Calculated properties

Within HSE, phosphorus-site silicon (SiP) in Ba3Sn2P4 (P21/c) (site 4e at 0.47 0.07 0.28) is found to have a transition level above valence band (+1/0) of 0.05 eV, a transition level below conduction band (+1/0) of 1.30 eV, a transition level above valence band (0/-1) of 0.57 eV and a transition level below conduction band (0/-1) of 0.78 eV.

Within DD-RSH-CAM, the hydrogen interstitial (H_i) in 9R-barium metasilicate is found to have a transition level above valence band (+1/-1) of 4.06 eV and a transition level below conduction band (+1/-1) of 2.82 eV.

Barium-site potassium (KBa) in BaIn2O4 (P21/c) (site 4e at 0.08 0.24 0.44) was studied in HSE (remark: further charges may be stable), where its transition level above valence band (+1/-1) equals 0.55 eV and its transition level below conduction band (+1/-1) equals 2.23 eV.

Interstitial phosphorus (P_i) in InAlP2 (P-4m2) was studied in HSE, where its transition level above valence band (+1/0) equals 1.16 eV, its transition level below conduction band (+1/0) equals 1.11 eV, its transition level above valence band (0/-1) equals 1.36 eV and its transition level below conduction band (0/-1) equals 0.91 eV.

Copper-site manganese (MnCu) in delafossite copper aluminum oxide (R-3m) was studied in HSE, where its transition level above valence band (+1/0) equals 1.91 eV and its transition level below conduction band (+1/0) equals 1.57 eV.

A vacancy on the selenium sublattice (VSe) in 1T-tin diselenide was studied in DD-RSH-CAM (remark: further charges may be stable), where its transition level above valence band (+2/0) equals 0.99 eV and its transition level below conduction band (+2/0) equals 0.46 eV.

Interstitial arsenic (As_i) in wurtzite gallium arsenide (P63mc) was studied in HSE, where its transition level above valence band (+1/0) equals 0.50 eV, its transition level below conduction band (+1/0) equals 0.85 eV, its transition level above valence band (0/-1) equals 0.99 eV and its transition level below conduction band (0/-1) equals 0.35 eV.

Within HSE, cadmium-site samarium (SmCd) in Cd8Te7Se (F-43m) (site 16e at 0.62 0.62 0.62) (remark: 4f levels left out) is found to have a transition level above valence band (+1/0) of 1.39 eV and a transition level below conduction band (+1/0) of 0.01 eV.

Within r²SCAN with HSE06 band edges, S on Zn's site in wurtzite ZnS (P63mc) is found to have a transition level above valence band (-1/-2) of 2.16 eV and a transition level below conduction band (-1/-2) of 1.27 eV.

In on Cd's site in CdZn3Se4 (P-43m) was studied in r²SCAN with HSE06 band edges, where its transition level above valence band (+1/0) equals 2.08 eV and its transition level below conduction band (+1/0) equals 0.02 eV.

Interstitial yttrium (Y_i) in fergusonite yttrium niobate (C2/c) was studied in r²SCAN with HSE06 band edges (remark: further charges may be stable), where its transition level above valence band (+3/+2) equals 3.40 eV and its transition level below conduction band (+3/+2) equals 1.84 eV.

Within r²SCAN+rVV10 with HSE06 band edges, Se on As's site in Sr3AlAs3 (Cmce) (site 16g at 0.16 0.2 0.62) is found to have a transition level above valence band (+1/0) of 1.55 eV and a transition level below conduction band (+1/0) of 0.03 eV.

A vacancy on the oxygen sublattice (VO) in SrZn2(AsO4)2 (P21/c) (site 4e at 0.06 0.63 0.62) was studied in r²SCAN with HSE06 band edges (remark: further charges may be stable), where its transition level above valence band (+2/0) equals 1.83 eV and its transition level below conduction band (+2/0) equals 3.25 eV.

A vacancy on the sulfur sublattice (VS) in CuAlSeS (I212121) was studied in DD-RSH-CAM, where its transition level above valence band (+2/0) equals 1.01 eV, its transition level below conduction band (+2/0) equals 2.34 eV, its transition level above valence band (0/-1) equals 2.34 eV, its transition level below conduction band (0/-1) equals 1.01 eV, its transition level above valence band (-1/-2) equals 3.01 eV and its transition level below conduction band (-1/-2) equals 0.34 eV.

Within HSE, a magnesium antisite on the aluminum site (MgAl) in magnesium aluminate spinel (remark: further charges may be stable) is found to have a transition level above valence band (+1/0) of 0.55 eV, a transition level below conduction band (+1/0) of 6.62 eV, a transition level above valence band (0/-1) of 0.77 eV and a transition level below conduction band (0/-1) of 6.41 eV.

Within HSE, silicon-site lithium (LiSi) in beta-silicon carbide is found to have a transition level above valence band (-2/-3) of 2.20 eV and a transition level below conduction band (-2/-3) of 0.03 eV.

A vacancy on the phosphorus sublattice (VP) in K2LiAlP2 (Ibam) was studied in HSE, where its transition level above valence band (+2/+1) equals 0.33 eV, its transition level below conduction band (+2/+1) equals 2.32 eV, its transition level above valence band (+1/0) equals 1.82 eV, its transition level below conduction band (+1/0) equals 0.82 eV, its transition level above valence band (0/-1) equals 2.58 eV and its transition level below conduction band (0/-1) equals 0.07 eV.

Within DD-RSH-CAM, a vacancy on the bromine sublattice (VBr) in lead bromide iodide (Pnma) (remark: further charges may be stable) is found to have a transition level above valence band (+1/-1) of 2.71 eV and a transition level below conduction band (+1/-1) of 0.92 eV.

An oxygen antisite on the fluorine site (OF) in ErMoO4F (P21/c) was studied in HSE (remark: 4f levels left out), where its transition level above valence band (0/-1) equals 2.26 eV and its transition level below conduction band (0/-1) equals 2.97 eV.

Interstitial mercury (Hg_i) in HgBeTe2 (I-42d) was studied in r²SCAN+rVV10 with HSE06 band edges (remark: further charges may be stable), where its transition level above valence band (+2/0) equals 1.00 eV and its transition level below conduction band (+2/0) equals 0.91 eV.

Within r²SCAN, the complex formed by zirconium-site silicon and a vacancy on the oxygen sublattice (SiZr–VO) in monoclinic zirconia is found to have a transition level above valence band (+2/0) of 3.32 eV, a transition level above valence band (0/-1) of 3.69 eV and a transition level above valence band (-1/-2) of 4.22 eV.

Sn on Ga's site in AgGaSiS4 (I-4) was studied in r²SCAN with HSE06 band edges, where its transition level above valence band (+1/0) equals 2.08 eV, its transition level below conduction band (+1/0) equals 1.48 eV, its transition level above valence band (0/-1) equals 2.22 eV and its transition level below conduction band (0/-1) equals 1.33 eV.

Within r²SCAN with HSE06 band edges, interstitial oxygen (O_i) in TiGeO4 (Cmmm) (remark: further charges may be stable) is found to have a transition level above valence band (0/-2) of 2.58 eV and a transition level below conduction band (0/-2) of 0.32 eV.

Phosphorus-site sulfur (SP) in HgP2 (Pna21) (site 4a at 0.01 0.73 0.15) was studied in HSE, where its transition level above valence band (+1/-1) equals 1.50 eV and its transition level below conduction band (+1/-1) equals 0.42 eV.